r2SCAN meta-GGA run on tetragonal Ag2InAlSe4 (space group I-4, no. 82) finished: cell volume = 421.0 Å³, number of formula units Z = 2
HSE06 hybrid DFT run on hexagonal NbCuCo (space group P63/mmc, no. 194) finished: conventional cell volume = 78.63 Å³, number of atoms in the cell = 6
DFT (PBE) run on Ca4Bi2O (space group I4/mmm) finished: unit-cell volume (14 atoms) = 377.6 Å³
r2SCAN meta-GGA run on CaMoO4 (space group I41/amd) finished: cell volume V (24 atoms) = 357.4 Å³
SCAN+rVV10 run on trigonal LiYTe2 (space group P-3m1, no. 164) finished: unit cell volume = 113.2 Å³, number of formula units Z = 1, volume per atom = 28.29 Å³
r2SCAN meta-GGA run on tetragonal Pr3Sm2Ge3 (space group I4cm, no. 108) finished: volume of the unit cell (32 atoms) = 881.6 Å³
PBE+U run on monoclinic VAl2P3O12 (space group C2, no. 5) finished: volume of the conventional unit cell (36 atoms) = 510.1 Å³
r2SCAN meta-GGA run on monoclinic Be2AlVO6 (space group Cm, no. 8) finished: unit cell volume (20 atoms) = 169.2 Å³
MACE-MPA-0 (machine-learned potential) run on cubic La6C2BiSb (space group Fm-3m, no. 225) finished: cell volume V = 1092 Å³, number of formula units Z = 4, volume per atom = 27.29 Å³
r2SCAN meta-GGA run on hexagonal RhIr2B3 (space group P63/mmc, no. 194) finished: cell volume V (12 atoms) = 124.1 Å³, volume per atom = 10.34 Å³
DFT (PBEsol) run on monoclinic HgTl2PbBr4 (space group C2/m, no. 12) finished: unit cell volume = 516.0 Å³, number of atoms in the cell = 16
PET-OMat-S (machine-learned potential) run on tetragonal Sc3CuAl2 (space group P4/mmm, no. 123) finished: volume of the unit cell (6 atoms) = 112.3 Å³
r2SCAN meta-GGA run on monoclinic LuAlO3 (space group P21/m, no. 11) finished: conventional cell volume (10 atoms) = 126.7 Å³
r2SCAN meta-GGA run on tetragonal Ti5RuFe4 (space group P4/mmm, no. 123) finished: unit cell volume (Z = 1) = 130.5 Å³, volume per atom = 13.05 Å³
r2SCAN+rVV10 run on tetragonal In2SnTe (space group I-42d, no. 122) finished: volume of the conventional unit cell (Z = 4) = 573.9 Å³
r2SCAN meta-GGA run on In3AlP4 (space group P-43m) finished: unit cell volume = 194.2 Å³, number of formula units Z = 1, volume per atom = 24.27 Å³